DFT results

Crystal & Symmetry & Functional & m*h,∥c [m0] & b-axis hole effective mass [m0] & m*h,a [m0] \\
\hline
Tl2PuI2Br4 & Immm & r2SCAN+rVV10 & 2.5 & 4.9 & 6.0 \\